La2Ru2Al in Cmce by r2SCAN meta-GGA → σ_abs/V for a small spherical nanoparticle in water at λ = 400–700 nm 12 μm²/μm³, σ_abs/V for a small spherical nanoparticle in water at λ = 700–1350 nm 3.7 μm²/μm³